Simulation summary

| Compound | Symmetry | System | Theory | Remark | Result |
|---|---|---|---|---|---|
| cubic Sc4C3 | I-43d | point defect Mg_Sc | DD-RSH-CAM | - | acceptor level (-/0) above E_v 0.00 eV; acceptor level (-/0) below E_c 0.86 eV |
| delafossite InAgO2 | R-3m | point defect In_i | r2SCAN with HSE06 band edges | further charges may be stable | double donor level (+/2+) above E_v 0.50 eV; double donor level (+/2+) below E_c 1.12 eV; donor level (0/+) above E_v 1.56 eV; donor level (0/+) below E_c 0.06 eV |